Calculated properties

Rb2CrCl5·H2O [Pnma, no. 62] was studied in r2SCAN+U, where its nearest neighbours (O–H) equals 0.98 Å, its nearest neighbours (Cr–O) equals 2.03 Å, its nearest neighbours (H–Cl) equals 2.20 Å, its nearest neighbours (Cr–Cl) equals 2.34 Å and its nearest neighbours (Rb–Cl) equals 3.29 Å.
Ag7Sn2Zn2 [Cm, no. 8] was studied in DFT-r2SCAN, where its nearest neighbours (Zn–Zn) equals 2.75 Å, its nearest neighbours (Ag–Zn) equals 2.76 Å, its nearest neighbours (Ag–Ag) equals 2.82 Å and its nearest neighbours (Ag–Sn) equals 2.84 Å.
Within r2SCAN+rVV10, BiSc6Te5 [C2/m, no. 12] is found to have a nearest neighbours (Sc–Te) of 2.92 Å and a nearest neighbours (Bi–Sc) of 2.95 Å.
Within r2SCAN+U+rVV10, LiMn5Br12 [C2/m] is found to have a nearest neighbours (Mn–Br) of 2.58 Å and a nearest neighbours (Li–Br) of 2.67 Å.
Within r2SCAN+rVV10, CsSe3YZn [Cmcm, no. 63] is found to have a nearest neighbours (Zn–Se) of 2.43 Å, a nearest neighbours (Y–Se) of 2.86 Å and a nearest neighbours (Cs–Se) of 3.60 Å.
C6H17Cl3GeO2P2 [P-1, no. 2] was studied in r2SCAN+rVV10, where its nearest neighbours (H–O) equals 1.05 Å, its nearest neighbours (H–C) equals 1.09 Å, its nearest neighbours (P–O) equals 1.51 Å and its nearest neighbours (Ge–Cl) equals 2.32 Å.
BiMg15 [P-6m2, no. 187] was studied in DFT-r2SCAN, where its nearest neighbours (Mg–Mg) equals 3.15 Å and its nearest neighbours (Mg–Bi) equals 3.20 Å.
Nb4NiSi [P4/mcc, no. 124] was studied in DFT-r2SCAN, where its nearest neighbours (Ni–Ni) equals 2.47 Å, its nearest neighbours (Si–Si) equals 2.47 Å and its nearest neighbours (Nb–Ni) equals 2.61 Å.
Mg2NbO6Sc [R3, no. 146] was studied in DFT-r2SCAN, where its nearest neighbours (Nb–O) equals 1.92 Å, its nearest neighbours (Mg–O) equals 2.02 Å and its nearest neighbours (Sc–O) equals 2.02 Å.
NiSrZn3 [Cmcm, no. 63] was studied in DFT-r2SCAN, where its nearest neighbours (Ni–Zn) equals 2.43 Å and its nearest neighbours (Sr–Zn) equals 3.14 Å.
Within r2SCAN+rVV10, C15H13ClN2O2S [P-1] is found to have a nearest neighbours (H–N) of 1.02 Å, a nearest neighbours (C–H) of 1.08 Å, a nearest neighbours (C–O) of 1.23 Å, a nearest neighbours (C–N) of 1.34 Å, a nearest neighbours (C–C) of 1.38 Å and a nearest neighbours (C–S) of 1.68 Å.
Within DFT-r2SCAN, O6RuScY [P-31c, no. 163] is found to have a nearest neighbours (Ru–O) of 1.91 Å, a nearest neighbours (Sc–O) of 2.09 Å and a nearest neighbours (Y–O) of 2.28 Å.
Within r2SCAN+U, CuF7Na2V [Pnma, no. 62] is found to have a nearest neighbours (Cu–F) of 1.91 Å, a nearest neighbours (V–F) of 1.92 Å and a nearest neighbours (Na–F) of 2.21 Å.
Within DFT-r2SCAN, dolomite C2CaMgO6 [R-3, no. 148] is found to have a nearest neighbours (C–O) of 1.28 Å, a nearest neighbours (Mg–O) of 2.08 Å and a nearest neighbours (Ca–O) of 2.38 Å.
F8Pb2U [I4/mmm, no. 139] was studied in r2SCAN+U, where its nearest neighbours (U–F) equals 2.30 Å and its nearest neighbours (Pb–F) equals 2.56 Å.
TiPtCuIn [F-43m] was studied in DFT-r2SCAN, where its nearest neighbours (Pt–In) equals 2.74 Å, its nearest neighbours (Ti–Cu) equals 2.74 Å and its nearest neighbours (Ti–Pt) equals 2.74 Å.
Within r2SCAN+U, O6PuTe2 [P21/c, no. 14] is found to have a nearest neighbours (Te–O) of 1.87 Å and a nearest neighbours (Pu–O) of 2.23 Å.
Within r2SCAN+rVV10, Br6Cs2GeSr [Fm-3m, no. 225] is found to have a nearest neighbours (Ge–Br) of 2.76 Å, a nearest neighbours (Sr–Br) of 2.96 Å and a nearest neighbours (Cs–Br) of 4.04 Å.
AlPt4Si3Y2 [P-4m2, no. 115] was studied in DFT-r2SCAN, where its nearest neighbours (Pt–Si) equals 2.36 Å, its nearest neighbours (Pt–Al) equals 2.48 Å and its nearest neighbours (Y–Pt) equals 3.16 Å.
Within DFT-r2SCAN, BiMn3Pd12 [P4/mmm, no. 123] is found to have a nearest neighbours (Mn–Pd) of 2.74 Å, a nearest neighbours (Pd–Pd) of 2.75 Å and a nearest neighbours (Pd–Bi) of 2.80 Å.
TlI3 [R-3m] was studied in r2SCAN+rVV10, where its nearest neighbours (I–I) equals 2.92 Å and its nearest neighbours (Tl–I) equals 3.42 Å.
AuCd2Li2 [C2/m, no. 12] was studied in DFT-r2SCAN, where its nearest neighbours (Li–Au) equals 2.78 Å and its nearest neighbours (Au–Cd) equals 2.83 Å.
Ge2Pd2U [I4/mmm, no. 139] was studied in DFT-r2SCAN, where its nearest neighbours (Ge–Ge) equals 2.44 Å, its nearest neighbours (Pd–Ge) equals 2.52 Å and its nearest neighbours (U–Ge) equals 3.22 Å.
C6H18Cl4P2Si [P21/c, no. 14] was studied in r2SCAN+rVV10, where its nearest neighbours (C–H) equals 1.09 Å, its nearest neighbours (C–P) equals 1.80 Å and its nearest neighbours (Si–Cl) equals 2.23 Å.